First-principles data

Crystal & Space group & Theory & Result \\
\hline
HfZnCu2S4 & I-42m & HSE06 & unit cell volume (16 atoms) 323.8 Å³; volume per atom 20.24 Å³ \\
Ga2AlAg3S6 & P31m & r²SCAN & volume of the unit cell (Z = 1) 224.1 Å³ \\
In2MgGeO6 & R3 & r²SCAN & cell volume V (hexagonal axes) 332.7 Å³; number of formula units Z 3 \\
AlNb2TiC2 & P63/mmc & HISS & conventional cell volume 153.1 Å³; number of atoms in the cell 12; volume per atom 12.76 Å³ \\
SnIn2ZnO6 & Pna21 & r2SCAN+rVV10 & cell volume V (40 atoms) 493.2 Å³ \\
B1 zirconium carbide & - & PBE & cell volume V 104.5 Å³; number of atoms in the cell 8; volume per atom 13.07 Å³ \\
InSmBa2Te5 & Cmc21 & r2SCAN0 & unit cell volume 1345 Å³; number of atoms in the cell 36; volume per atom 37.37 Å³ \\
Al3Ga2InN6 & P3m1 & PET-OMAD-S (machine-learned potential) & volume of the unit cell 138.8 Å³; number of atoms in the cell 12; volume per atom 11.57 Å³ \\
W2NiLi2O8 & P-1 & PBE+U & cell volume 140.8 Å³; number of formula units Z 1 \\
Zr2TiSSe5 & P3m1 & r2SCAN+rVV10 & volume of the conventional unit cell (Z = 1) 216.6 Å³ \\
Ag3NaI4 & P-43m & PBEsol & volume of the conventional unit cell 287.6 Å³; number of atoms in the cell 8 \\
PbTa3 & I-42m & r2SCAN+SOC & cell volume V (32 atoms) 638.5 Å³; volume per atom 19.95 Å³ \\
CdRbSb & P4/nmm & PET-OMAD-S+D3(BJ) (machine-learned potential) & unit cell volume (Z = 2) 183.7 Å³ \\
Cu4PtAl3 & P2/m & r²SCAN & unit-cell volume 104.6 Å³; number of formula units Z 1; volume per atom 13.08 Å³ \\
MoZn2YO6 & P-1 & r²SCAN & conventional cell volume 243.2 Å³; number of formula units Z 2; volume per atom 12.16 Å³ \\
Si7C & P-4m2 & PBEsol & volume of the unit cell (8 atoms) 138.1 Å³ \\